Calculated properties

Within DFT-PBEsol, ZnHg3Te4 (No. 215) is found to have a volume of the unit cell of 261.8 Å³ and a number of formula units Z of 1.
zinc orthophosphate (Zn3(PO4)2) (No. 2) was studied in DFT-HSE06, where its volume of the unit cell (13 atoms) equals 148.6 Å³.
Within DFT-r2SCAN, Sc2IrGa3 (No. 194) is found to have a volume of the unit cell of 199.0 Å³, a number of atoms in the cell of 12 and a volume per atom of 16.58 Å³.
Within RPBE, bismuth tellurochloride (BiTeCl) (No. 186) is found to have a volume of the unit cell of 262.0 Å³, a number of formula units Z of 2 and a volume per atom of 43.66 Å³.
Within DFT-PBEsol, In2S2Se (No. 109) is found to have a volume of the unit cell of 609.4 Å³ and a number of formula units Z of 4.
Within DFT-r2SCAN, Na2MgSnS4 (No. 10) is found to have a volume of the unit cell of 162.1 Å³ and a number of formula units Z of 1.
Pt2Co2GeSi3 (No. 6) was studied in PET-OMat-S (machine-learned potential), where its volume of the unit cell (8 atoms) equals 110.8 Å³ and its volume per atom equals 13.85 Å³.
Zn2SnGeN4 (No. 31) was studied in DFT-HSE06, where its volume of the unit cell equals 197.8 Å³ and its number of atoms in the cell equals 16.
Within DFT-PBEsol, HfV2Ta6C6 (No. 71) is found to have a volume of the unit cell (30 atoms) of 371.0 Å³.
Within DFT-PBEsol, In3AlN4 (P-43m) is found to have a volume of the unit cell (8 atoms) of 112.5 Å³.
MnOs6Ga (No. 187) was studied in DFT-HSE06, where its volume of the unit cell equals 107.5 Å³ and its number of formula units Z equals 1.
RbB2NbO6 (No. 148) was studied in N12, where its volume of the unit cell (hexagonal axes, 30 atoms) equals 398.1 Å³.
LaAuInGa2 (Imm2) was studied in DFT-r2SCAN, where its volume of the unit cell equals 221.4 Å³ and its number of atoms in the cell equals 10.
Within r²SCAN+rVV10, silicon diarsenide (SiAs2) (No. 81) is found to have a volume of the unit cell of 457.8 Å³ and a number of atoms in the cell of 21.
Within DFT-PBEsol, L13 Pt3Cu is found to have a volume of the unit cell (Z = 2) of 113.8 Å³.
Mg2Hg3Te5 (No. 44) was studied in MACE-MPA-0 (machine-learned potential), where its volume of the unit cell equals 722.1 Å³, its number of formula units Z equals 2 and its volume per atom equals 36.11 Å³.
Within DFT-r2SCAN, Sb8Te3 (R-3m) is found to have a volume of the unit cell (hexagonal axes) of 1080 Å³ and a number of formula units Z of 3.
Mo4Cr (No. 87) was studied in DFT-PBEsol, where its volume of the unit cell (10 atoms) equals 145.6 Å³.
Within DFT-PBE, HfTa5N6 (No. 187) is found to have a volume of the unit cell of 129.0 Å³ and a number of formula units Z of 1.
Within PET-MAD-S 1.6 (machine-learned potential), K2FCl (Pma2) is found to have a volume of the unit cell (8 atoms) of 214.3 Å³ and a volume per atom of 26.79 Å³.
Within r²SCAN+rVV10, TlRu3Te3 (No. 176) is found to have a volume of the unit cell (14 atoms) of 335.0 Å³.
Within DFT-PBEsol, Pb2Hg2S3Te (No. 38) is found to have a volume of the unit cell (16 atoms) of 479.4 Å³ and a volume per atom of 29.96 Å³.
Within optB88-vdW, In3P2As (No. 164) is found to have a volume of the unit cell (Z = 1) of 133.6 Å³.
Zr3SiO8 (I-42m) was studied in DFT-HSE06, where its volume of the unit cell equals 255.4 Å³ and its number of formula units Z equals 2.